- MgCrF$_6$ (R$\bar{3}$): OFR2 net magnetization 0.25 μ_B/atom
- CrMoO$_4$ (Cmmm): r2SCAN+U net magnetization 0.67 μ_B/atom
- PbLa$_2$O$_2$ (I4/mmm): r2SCAN+rVV10 net magnetization 0.00 μ_B/atom
- W$_2$SiO$_6$ (P$\bar{3}$m1): r²SCAN net magnetization 0.00 μ_B/atom
- Cs$_2$MoOBr$_5$ (I4mm): HISS net magnetization 0.11 μ_B/atom
- Ta$_2$Co$_3$Ni (R$\bar{3}$m): r²SCAN net magnetization 0.88 μ_B/atom
- MnIr$_3$Al$_2$ (P$\bar{3}$m1), under 10 GPa pressure: r²SCAN net magnetization 0.70 μ_B/atom
- RaNp(PO$_4$)$_2$ (C2/c): r²SCAN net magnetization 0.00 μ_B/atom